Simulation summary

We ran HSE on TlNa2Cl3 [No. 71] and found that its electron effective mass is 0.79 electron masses.